Calculated properties

compound, symmetry, case, functional, result
monoclinic Sc4La4SeS, "C2/m, No. 12", -, SevenNet-l3i5 (machine-learned potential), minimum optical phonon frequency ω_min at the Γ point (imaginary modes negative) 43.90 cm-1
tetragonal Co2YP2, "I4/mmm, No. 139", -, DFT-r2SCAN, minimum optical phonon frequency ω_min at the Γ point (imaginary modes negative) 164.8 cm-1
rhombohedral ordered Rb0.8K0.2H, "R-3m, No. 166", (0001) in-plane biaxial strain of -2%, DFT-PBEsol, minimum optical phonon frequency ω_min at the Γ point (imaginary modes negative) 34.34 cm-1; ⟨ε∞⟩ 2.973; direction-averaged n(0) 1.724; ne − no 0.004
orthorhombic CrB4 (chromium tetraboride), "Immm, No. 71", +0.8% [100] uniaxial strain, DFT-HSE06, minimum optical phonon frequency ω_min at the Γ point (imaginary modes negative) 375.3 cm-1
tetragonal ordered Cs0.5Rb1.5Te, "P-4m2, No. 115", -, SevenNet-l3i5 (machine-learned potential), minimum optical phonon frequency ω_min at the Γ point (imaginary modes negative) 38.56 cm-1
cubic PbNiPtCd, "F-43m, No. 216", -, DFT (LDA), minimum optical phonon frequency ω_min at the Γ point (imaginary modes negative) 84.01 cm-1
Ca2MgTe3, P-3m1, -, vdW-DF3-opt2, minimum optical phonon frequency ω_min at the Γ point (imaginary modes negative) 66.07 cm-1
orthorhombic Au2O3 (gold sesquioxide), "Fdd2, No. 43", -, DFT-PBEsol, minimum optical phonon frequency ω_min at the Γ point (imaginary modes negative) 89.17 cm-1; average κL at room temperature 33.06 W/m-K; average κL at room temperature (isotopically pure) 33.08 W/m-K
orthorhombic SnCGeSi5, "Pmm2, No. 25", -, DFT-PBEsol, minimum optical phonon frequency ω_min at the Γ point (imaginary modes negative) 66.18 cm-1
cubic FeCo2Si, "Fm-3m, No. 225", -, AM05, minimum optical phonon frequency ω_min at the Γ point (imaginary modes negative) 222.3 cm-1
tetragonal ZnAg2SiS4, "I-42m, No. 121", -, DFT-r2SCAN, minimum optical phonon frequency ω_min at the Γ point (imaginary modes negative) 47.33 cm-1; ⟨ε∞⟩ 5.887; direction-averaged n(0) 2.426
orthorhombic SiS2 (silicon(IV) sulfide), "Ibam, No. 72", under 6 GPa, rVV10, minimum optical phonon frequency ω_min at the Γ point (imaginary modes negative) 142.4 cm-1
hexagonal CaLiAs, "P-6m2, No. 187", -, WC, minimum optical phonon frequency ω_min at the Γ point (imaginary modes negative) 94.87 cm-1
hexagonal Mo2PtWS8, "P-6m2, No. 187", -, r2SCAN+D3(BJ), minimum optical phonon frequency ω_min at the Γ point (imaginary modes negative) 16.71 cm-1
YPdP, F-43m, -, DFT (LDA), minimum optical phonon frequency ω_min at the Γ point (imaginary modes negative) 192.6 cm-1
MgSc2C, R-3m, on the lattice of MgSc2O, MACE-MPA-0 (machine-learned potential), minimum optical phonon frequency ω_min at the Γ point (imaginary modes negative) 119.7 cm-1
MoPt2-type Pt2W, -, -, EAM (force field), minimum optical phonon frequency ω_min at the Γ point (imaginary modes negative) 64.49 cm-1
rhombohedral SnGe4Se4Te, "R3m, No. 160", "(0001) plane strained biaxially by +1.5%, remaining dimensions unchanged", DFT-PBEsol, minimum optical phonon frequency ω_min at the Γ point (imaginary modes negative) 31.29 cm-1
hexagonal BaS (barium monosulfide), "P6_3/mmc, No. 194", -, DFT-PBEsol, minimum optical phonon frequency ω_min at the Γ point (imaginary modes negative) 81.06 cm-1; average κL at room temperature 4.780 W/m-K; phonon thermal conductivity κph in the plane normal to c at room temperature 4.556 W/m-K; lattice thermal conductivity in the c direction at room temperature 5.228 W/m-K; average κL at room temperature (isotopically pure) 4.804 W/m-K
Cs3KSe2, P-4m2, -, DFT-r2SCAN, minimum optical phonon frequency ω_min at the Γ point (imaginary modes negative) 38.85 cm-1; average κL at room temperature 0.532 W/m-K; phonon thermal conductivity κph in the plane normal to c at room temperature 0.553 W/m-K; lattice thermal conductivity in the c direction at room temperature 0.489 W/m-K; average κL at room temperature (isotopically pure) 0.532 W/m-K
orthorhombic InCu2Ba2, "Immm, No. 71", -, PET-MAD-S 1.6 (machine-learned potential), minimum optical phonon frequency ω_min at the Γ point (imaginary modes negative) 68.53 cm-1
orthorhombic Cd4BeSSe4, "Imm2, No. 44", -, DFT-r2SCAN, minimum optical phonon frequency ω_min at the Γ point (imaginary modes negative) 32.11 cm-1; average κL at room temperature 3.066 W/m-K; average κL at room temperature (isotopically pure) 3.103 W/m-K
rhombohedral Ga5InP6, "R3, No. 146", -, PET-OMat-S (machine-learned potential), minimum optical phonon frequency ω_min at the Γ point (imaginary modes negative) 68.19 cm-1
MgZn3Se2Te2, P3m1, -, r2SCAN+D3(BJ), minimum optical phonon frequency ω_min at the Γ point (imaginary modes negative) 30.76 cm-1; ⟨ε∞⟩ 6.407; direction-averaged n(0) 2.531
rhombohedral CdMgSeTe, "R3m, No. 160", -, DFT-PBEsol, minimum optical phonon frequency ω_min at the Γ point (imaginary modes negative) 38.33 cm-1
rhombohedral YInNa2I6, "R3, No. 146", -, PET-OMAD-S (machine-learned potential), minimum optical phonon frequency ω_min at the Γ point (imaginary modes negative) 29.07 cm-1
rhombohedral InPd2, "R3m, No. 160", -, PET-OMAD-S (machine-learned potential), minimum optical phonon frequency ω_min at the Γ point (imaginary modes negative) 96.48 cm-1
tetragonal Mn8B3C, "P422, No. 89", -, DFT-r2SCAN, minimum optical phonon frequency ω_min at the Γ point (imaginary modes negative) -173.0 cm-1
rhombohedral KLaS2 (potassium lanthanum sulfide), "R-3m, No. 166", -3% [1-100] uniaxial strain, PET-OMat-S (machine-learned potential), minimum optical phonon frequency ω_min at the Γ point (imaginary modes negative) 86.82 cm-1
Ag2ZnGeS4, Pc, -, PET-OMAD-S+D3(BJ) (machine-learned potential), minimum optical phonon frequency ω_min at the Γ point (imaginary modes negative) 30.65 cm-1
tetragonal KRbTe, "P4/nmm, No. 129", -, DFT-PBEsol, minimum optical phonon frequency ω_min at the Γ point (imaginary modes negative) 40.77 cm-1; ⟨ε∞⟩ 3.985; direction-averaged n(0) 1.996
tetragonal Sc2Te, "I4/mmm, No. 139", (001) in-plane biaxial strain of -3%, PET-OMat-S (machine-learned potential), minimum optical phonon frequency ω_min at the Γ point (imaginary modes negative) 87.40 cm-1